When ZnPtV2O8 in C2/m is calculated with r²SCAN+U, the G is 47 GPa and the Young's modulus is 120 GPa.
When triclinic Ca13Ir2 in P-1, no. 2 is calculated with r²SCAN, the G is 11.5 GPa, the Young's modulus is 28.7 GPa, the Poisson ratio (ν) is 0.24, the crystallographic density D_x is 2.61 g/cm^3, the B is 18.5 GPa and the universal anisotropy index A^U is 0.31.
Experiment gives Ni3(AsO4)2 (xanthiosite, P21/c) a density of 5.388 g/cm³ (calculated from X-ray cell). We ran r²SCAN+U on orthorhombic Ni3(AsO4)2 and found that its G is 76.4 GPa, its Young's modulus is 196 GPa, its Poisson ratio (ν) is 0.28, its crystallographic density D_x is 5.52 g/cm^3, its B is 151 GPa and its universal anisotropy index A^U is 0.04.
When rhombohedral YPtAuZn in R3m, no. 160 is calculated with r²SCAN, the G is 34.4 GPa, the Young's modulus is 93.0 GPa, the Poisson ratio (ν) is 0.35, the crystallographic density D_x is 11.6 g/cm^3, the B is 101 GPa and the universal anisotropy index A^U is 0.45.
When tetragonal Cu4HfSe4 in I-42m, no. 121 is calculated with r²SCAN, the G is 31 GPa and the Young's modulus is 81 GPa.
We ran r²SCAN on tetragonal Ca4In2N in I4_1/amd, no. 141 and found that its G is 37 GPa and its Young's modulus is 88 GPa.
We ran r²SCAN on tetragonal SrIrZnGa2 in P4/mmm, no. 123 and found that its G is 31.3 GPa, its Young's modulus is 83.7 GPa, its Poisson ratio (ν) is 0.34, its crystallographic density D_x is 7.27 g/cm^3, its B is 84.9 GPa and its universal anisotropy index A^U is 9.9.
We ran r²SCAN+U on monoclinic Na2MgMnF6 in P2_1/c, no. 14 and found that its G is 36 GPa and its Young's modulus is 93 GPa.
When monoclinic Ba6O5F in C2/m, no. 12 is calculated with r²SCAN, the G is 34.5 GPa, the Young's modulus is 89.0 GPa, the Poisson ratio (ν) is 0.29, the crystallographic density D_x is 6.02 g/cm^3, the B is 70.9 GPa and the universal anisotropy index A^U is 0.16.
When tetragonal HfNi15Al4 in P4/mmm, no. 123 is calculated with r²SCAN, the G is 100 GPa, the Young's modulus is 258 GPa, the Poisson ratio (ν) is 0.29, the crystallographic density D_x is 8.58 g/cm^3, the B is 201 GPa and the universal anisotropy index A^U is 1.0.
We ran r²SCAN on cubic MnRuIrSi in F-43m, no. 216 and found that its G is 121 GPa, its Young's modulus is 315 GPa, its Poisson ratio (ν) is 0.30, its crystallographic density D_x is 12 g/cm^3, its B is 261 GPa and its universal anisotropy index A^U is 0.01.
When monoclinic Hf4Cu2AsP in Pm, no. 6 is calculated with r²SCAN, the G is 94.8 GPa, the Young's modulus is 237 GPa, the Poisson ratio (ν) is 0.25, the crystallographic density D_x is 11.6 g/cm^3, the B is 159 GPa and the universal anisotropy index A^U is 0.35.
We ran r²SCAN on cubic Ni4H in Pm-3m, no. 221 and found that its G is 92 GPa and its Young's modulus is 241 GPa.
We ran r²SCAN on rhombohedral Mg2Ir3Si in R-3m, no. 166 and found that its G is 79.9 GPa, its Young's modulus is 211 GPa, its Poisson ratio (ν) is 0.32, its crystallographic density D_x is 11.7 g/cm^3, its B is 192 GPa and its universal anisotropy index A^U is 0.59.
When TiNbRu2 in P4/mmm is calculated with GGA-PBEsol, the G is 89 GPa and the Young's modulus is 238 GPa.
We ran r²SCAN+rVV10 on hexagonal KTa14Si14N35 in P-6, no. 174 and found that its G is 55 GPa and its Young's modulus is 137 GPa.
We ran r²SCAN+rVV10 on orthorhombic Rb2MnTe2 in Ibam, no. 72 and found that its G is 7.2 GPa, its Young's modulus is 19.2 GPa, its Poisson ratio (ν) is 0.34, its crystallographic density D_x is 4.12 g/cm^3, its B is 19.4 GPa and its universal anisotropy index A^U is 1.9.
As measured, CdTiO3 (Pnma) has a shear modulus of 98 GPa (perovskite, isotropic aggregate), a density of 6.33 g/cm³ (perovskite type, X-ray cell volume) and a bulk modulus of 212 GPa (perovskite, adiabatic aggregate value). When perovskite CdTiO3 in Pnma, no. 62 is calculated with r²SCAN, the G is 98.4 GPa, the Young's modulus is 255 GPa, the Poisson ratio (ν) is 0.30, the crystallographic density D_x is 6.30 g/cm^3, the B is 211 GPa and the universal anisotropy index A^U is 0.03.
We ran r²SCAN on monoclinic Ti3W in P2_1/m, no. 11 and found that its G is 48 GPa and its Young's modulus is 128 GPa.
When hexagonal ScMgAu in P-62m, no. 189 is calculated with r²SCAN, the G is 23.9 GPa, the Young's modulus is 65.7 GPa, the Poisson ratio (ν) is 0.37, the crystallographic density D_x is 7.34 g/cm^3, the B is 85.8 GPa and the universal anisotropy index A^U is 2.5.
When orthorhombic RbCeCuSe3 in Cmcm, no. 63 is calculated with r²SCAN+rVV10, the G is 19 GPa and the Young's modulus is 48 GPa.
When Ta8C5 in P63mc is calculated with r²SCAN, the G is 142 GPa and the Young's modulus is 364 GPa.
We ran r²SCAN on monoclinic LaNiZn in C2/m, no. 12 and found that its G is 24.8 GPa, its Young's modulus is 65.5 GPa, its Poisson ratio (ν) is 0.32, its crystallographic density D_x is 7.15 g/cm^3, its B is 58.6 GPa and its universal anisotropy index A^U is 1.7.
When orthorhombic NaYIrO4 in Pnma, no. 62 is calculated with r²SCAN, the G is 68 GPa and the Young's modulus is 179 GPa.
We ran r²SCAN+rVV10 on monoclinic C6H8CdClO3P in C2/c, no. 15 and found that its G is 9.6 GPa, its Young's modulus is 25.5 GPa, its Poisson ratio (ν) is 0.33, its crystallographic density D_x is 2.39 g/cm^3, its B is 24.6 GPa and its universal anisotropy index A^U is 1.4.
When tetragonal CaNb2Tc3 in P4/mmm, no. 123 is calculated with r²SCAN, the G is 67 GPa and the Young's modulus is 172 GPa.
We ran r²SCAN on rhombohedral Y2Ni16Al in R3m, no. 160 and found that its G is 82.6 GPa, its Young's modulus is 214 GPa, its Poisson ratio (ν) is 0.29, its crystallographic density D_x is 8.10 g/cm^3, its B is 172 GPa and its universal anisotropy index A^U is 0.10.
When tetragonal Sc3Ir2Pd in P4/mmm, no. 123 is calculated with r²SCAN, the G is 64.6 GPa, the Young's modulus is 170 GPa, the Poisson ratio (ν) is 0.32, the crystallographic density D_x is 10.2 g/cm^3, the B is 155 GPa and the universal anisotropy index A^U is 0.26.
When triclinic Ag3(PO4)2 in P-1, no. 2 is calculated with r²SCAN, the G is 24.6 GPa, the Young's modulus is 65.4 GPa, the Poisson ratio (ν) is 0.33, the crystallographic density D_x is 5.00 g/cm^3, the B is 57.8 GPa and the universal anisotropy index A^U is 2.4.
We ran r²SCAN+rVV10 on tetragonal Cd3ZnSe4 in I-42m, no. 121 and found that its G is 17 GPa and its Young's modulus is 47 GPa.
When antiperovskite Cr3GaN in Pm-3m, no. 221 is calculated with GGA-PBEsol, the G is 127 GPa and the Young's modulus is 328 GPa.
When Mg2PtSi in P63/mmc is calculated with r²SCAN, the G is 69 GPa and the Young's modulus is 170 GPa.